At the r²SCAN level, Ti3FeNi2 (space group P4/mmm) shows a Curie point temperature of 426 K, a mean-field transition temperature T_MF of 601 K, a Weiss constant θ of 601 K and a width of the magnon spectrum of 586 meV.
According to r²SCAN+U, MgIn2VO6 (space group P1) has a Curie point temperature of 6.4 K, a mean-field transition temperature T_MF of 10 K, a Weiss constant θ of 10 K, a width of the magnon spectrum of 9.4 meV, a magnon stiffness of 12 meV Å² and an exchange stiffness coefficient of 0.04 pJ/m.
According to r²SCAN+U, CrVW2O8 (space group Cmmm) has a Curie point temperature of 134 K, a mean-field transition temperature T_MF of 179 K, a Weiss constant θ of 139 K, a width of the magnon spectrum of 118 meV, a magnon stiffness of 101 meV Å² and an exchange stiffness coefficient of 2.2 pJ/m.
According to r²SCAN, Zr6CoCu (space group I4/mmm) has a Curie point temperature of 197 K, a mean-field transition temperature T_MF of 256 K, a Weiss constant θ of 256 K and a width of the magnon spectrum of 204 meV.
According to r²SCAN, CrSeS (space group P2_1/m) has a Curie point temperature of 526 K, a mean-field transition temperature T_MF of 667 K, a Weiss constant θ of 667 K and a width of the magnon spectrum of 198 meV.
At the r²SCAN level, LaMgIrO6 (space group P312) shows a Curie point temperature of 134 K, a mean-field transition temperature T_MF of 199 K, a Weiss constant θ of 199 K and a width of the magnon spectrum of 99 meV.
According to r²SCAN, Ag2NiRhO4 (space group P2/m) has a Curie point temperature of 190 K, a mean-field transition temperature T_MF of 245 K and a width of the magnon spectrum of 334 meV.
According to r²SCAN, GdC6N9 (space group Cmcm) has a Curie point temperature of 0.25 K, a mean-field transition temperature T_MF of 0.35 K, a Weiss constant θ of 0.35 K, a width of the magnon spectrum of 0.063 meV, a magnon stiffness of 0.15 meV Å² and an exchange stiffness coefficient of 0.00 pJ/m.